Computed values

Calculations on Ba2ZnAl2 (Immm) with r2SCAN yield a Ba local moment of 0.08 μ_B and an Al local moment of 0.04 μ_B.

Calculations on Ti2AgAl3 (R-3m) with r2SCAN yield a Ti local moment of 0.77 μ_B.

Calculations on TlNiAlF6 (P312) with r2SCAN+U yield a Ni local moment of 1.75 μ_B.

With r2SCAN, we obtain for YFe4Si2 (Pnnm) an Y local moment of -0.11 μ_B and a Si local moment of -0.07 μ_B.

With r2SCAN+rVV10, we obtain for C18H34N4NiO14 (P-1) a Ni local moment of 1.68 μ_B.

Calculations on Sr8CuAg2 (Cm) with r2SCAN yield a Cu local moment of 0.04 μ_B.

Calculations on RbIn2PuI6 (R3) with r2SCAN+U yield a Pu local moment of 4.94 μ_B.

Calculations on RbTl2NpBr6 (P21/c) with r2SCAN+U yield a Np local moment of 3.78 μ_B.

Calculations on Ag7CoF12 (P-1) with r2SCAN+U yield a Co local moment of 3.07 μ_B.

With r2SCAN, we obtain for Lu3Mg2MnS8 (R-3m) a Mn local moment of 3.92 μ_B.

With r2SCAN+rVV10, we obtain for Y3ScSb2 (Ibam) a Sc local moment of 0.25 μ_B.

With r2SCAN, we obtain for CuZn3W4O16 (P2) a Cu local moment of 0.71 μ_B.

Calculations on FeNi2GaN (P4/mmm) with r2SCAN yield a Fe local moment of 2.18 μ_B, a Ga local moment of -0.06 μ_B and a N local moment of 0.04 μ_B.

With r2SCAN, we obtain for ScMnNi4 (F-43m) a Sc local moment of -0.11 μ_B, a Mn local moment of 4.04 μ_B and a Ni local moment of 0.48 μ_B.

With r2SCAN, we obtain for VCrMn2 (P4/mmm) a V local moment of -2.09 μ_B, a Cr local moment of -2.97 μ_B and a Mn local moment of 3.32 μ_B.

With r2SCAN, we obtain for Na4InPu3S8 (R-3m) a Pu local moment of 4.73 μ_B.

Calculations on Sr5Ca4 (I4/mmm) with r2SCAN yield a Ca local moment of 0.04 μ_B.

With r2SCAN, we obtain for Y12Co6Ag (Im-3) an Y local moment of 0.14 μ_B, a Co local moment of -0.91 μ_B and an Ag local moment of 0.18 μ_B.

With r2SCAN, we obtain for CaNiIO6 (P312) a Ni local moment of 0.85 μ_B.

Calculations on Tl2VHCl6 (P21/c) with r2SCAN+U+rVV10 yield a V local moment of 1.76 μ_B.

Calculations on Y2Ti2Co15 (R-3m) with r2SCAN yield an Y local moment of -0.24 μ_B and a Ti local moment of -0.75 μ_B.

With r2SCAN, we obtain for YFe6In6 (Immm) an Y local moment of -0.16 μ_B.

Calculations on NbNiRhIr (Pmmm) with r2SCAN yield a Nb local moment of -0.09 μ_B, a Ni local moment of 0.48 μ_B, a Rh local moment of 0.22 μ_B and an Ir local moment of 0.17 μ_B.

Calculations on MgCoPt2 (P4/mmm) with r2SCAN yield a Co local moment of 2.23 μ_B and a Pt local moment of 0.21 μ_B.